First-principles data

1. CsCoRuCl6 [C2]: r2SCAN+U+rVV10 distance to the next valence band of its spin 0.00 eV
2. tetragonal MgNbNi₆ [P4/mmm, no. 123]: r²SCAN electrons per atom (filled shells, Nb 4d) 4.4, band centre from the Fermi level (filled shells, Nb 4d) -3.42 eV, electrons per atom (filled shells, Ni 3d) 8.9, band centre from the Fermi level (filled shells, Ni 3d) -1.93 eV
3. HfCoP [P21/m]: r²SCAN mean Bader basin volume (Hf) 12.3 Å³, mean Bader basin volume (Co) 11.7 Å³, mean Bader basin volume (P) 16.2 Å³
4. Hf5Ru4Cu [P4/mmm], 99Ru Mössbauer spectrum: r²SCAN mean isomer shift against Ru metal -0.06 mm/s
5. orthorhombic LaYFe₂Si₄ [Amm2, no. 38]: r²SCAN formation energy -0.58 eV per atom
6. monoclinic Sr₂MgReN₄ [P2₁/m, no. 11]: r²SCAN nearest neighbours (Re–N) 1.84 Å, nearest neighbours (Mg–N) 2.04 Å, nearest neighbours (Sr–N) 2.67 Å
7. monoclinic SrPtAl₁₁ [C2/m, no. 12]: r²SCAN plasma frequency 6.00 eV, rms Fermi velocity 8.48 ×10⁵ m/s, resistivity times mean free path 12.5 ×10⁻¹⁶ Ω m², lowest plasma frequency 4.85 eV, highest plasma frequency 7.18 eV, resistivity times mean free path along best axis 9.05 ×10⁻¹⁶ Ω m²
8. hexagonal TlAu₃Ga₂O₆ [P6₃/mcm, no. 193]: r²SCAN net magnetic moment 0.00 μB per atom
9. orthorhombic In₂BiS₄ [Imma, no. 74], +4.5% axial strain in the [010] direction: r²SCAN computed band gap 0.00 eV
10. tetragonal Cr₂Rh₉Ir [P4/mmm, no. 123]: r²SCAN states at Fermi level with spin-orbit coupling 0.94 per eV per atom, cohesive energy with spin-orbit coupling 5.16 eV/atom
11. rhombohedral Rb₄GeBr₆ [R3̄c, no. 167]: r2SCAN+rVV10 energy above hull 0.0 meV/atom, cohesive energy 3.11 eV/atom, density 3.78 g/cm³
12. antifluorite K2O [Fm-3m]: rev-vdW-DF2 formation energy -1.18 eV per atom [observed: formation enthalpy = -361.5 kJ/mol (298 K)]
13. BaAg2SiSe2S2 [Fmm2]: r2SCAN+rVV10 shifted to the HSE06 gap computed onset above band gap 1.25 eV, onset of direct absorption at 10 per μm 3.34 eV, direct absorption at 589 nm 0.00 per μm, efficiency of an ideal solar cell 0.5 μm thick by direct absorption 3.7 %
14. Nb2IrCu [P4/mmm]: GGA-PBEsol lowest optical phonon at the zone centre (negative if imaginary) 120.7 cm⁻¹, resistivity from phonons at 300 K (in the basal plane) 23.63 μΩ cm, resistivity from phonons at 300 K (along c) 33.32 μΩ cm, electron-phonon coupling constant λ 0.964, electrons' mean free path at 300 K 3.182 nm
15. YF3 [P-3c1], interstitial Y: r2SCAN with HSE06 band edges zero phonon line (hole capture at charge +2) 6.94 eV, relaxation energy (hole capture at charge +2) 1.37 eV, mean phonon energy (hole capture at charge +2) 50 meV, lower bound on the Huang Rhys factor (hole capture at charge +2) 27.6, emission peak if radiative (hole capture at charge +2) 5.57 eV
16. orthorhombic BaHg₂Tl [Pnma, no. 62], non-spin-polarized: r²SCAN density 9.71 g/cm³, cohesive energy 1.66 eV/atom, states at Fermi level 0.64 per eV per atom
17. hexagonal Sc₂HfO [P6₃/mmc, no. 194]: HSE computed band gap 0.00 eV
18. cubic PdIn [Pm3̄m, no. 221], biaxially strained by +2% in the (111) plane, cell otherwise fixed: WC density of states within about 0.2 eV of the Fermi level 0.382 states/eV per atom, mean Fermi velocity 9.305 10⁵ m/s, energy relative to the unstrained cell 11.09 meV/atom, mean in-plane stress, positive in tension 5.262 GPa
19. cubic Ba₂GaNbO₆ [Fm3̄m, no. 225]: GGA-PBEsol volume 12.9 Å³ per atom
20. EuHgSn [P63mc], neutral Eu vacancy, Eu-rich: r²SCAN unrelaxed formation energy 2.45 eV, change of net moment -8.1 μB
21. CaAl2C2 [P-3m1], electrons: HSE06+SOC Seebeck coefficient at 900 K (doping 1e+18 per cm³) -657 μV/K, Seebeck coefficient at 900 K (doping 1e+19 per cm³) -459 μV/K, Seebeck coefficient at 900 K (doping 1e+20 per cm³) -264 μV/K, Seebeck coefficient at 900 K (doping 1e+21 per cm³) -96 μV/K
22. monoclinic nickel(II) arsenate: r2SCAN+U Neel temperature 19 K, mean field temperature 36 K, Curie Weiss temperature -29 K
23. monoclinic ZrO2 [P21/c], F on O's site next to Sr on Zr's site: r²SCAN (remark: the host may rearrange around F_O–Sr_Zr(+1)) metastable transition level above valence band (+1/0) 0.30 eV
24. NbRu2Zn [Fm-3m]: r²SCAN bulk modulus 236 GPa